First-principles data

| Crystal | Space group | Case | Method | Result |
|---|---|---|---|---|
| Cs3Tb2YSe6 | C2/m | - | r2SCAN+rVV10 | VB1–VB2 splitting 0.00 eV |
| zinc indium gallium oxide (Zn3InGaO6) | R3m | Sn on the In site (Sn_In) | r2SCAN with HSE06 band edges | (+/0) charge transition level above the VBM 2.77 eV; donor ionization energy (+/0) 0.03 eV |
| LaTaS4 | I41/amd | - | r2SCAN+rVV10 shifted to the HSE06 gap | n(E ⊥ c) at 589 nm 2.56; real part of the refractive index for E ∥ c at 589 nm 2.79 |
| TiP2S8 | P-4n2 | at 600 K | r2SCAN+rVV10 | lattice contribution to the thermal conductivity 0.83 W/m-K; κ_lat without phonon-isotope scattering 0.85 W/m-K; lattice thermal conductivity of a polycrystal with 100 nm grains 0.75 W/m-K; thermal diffusivity α (lattice only) 0.50 mm²/s; volumetric specific heat at constant volume 1.64 MJ/(m³ K); heat-capacity-weighted phonon–phonon linewidth in per cent of frequency 4.9 |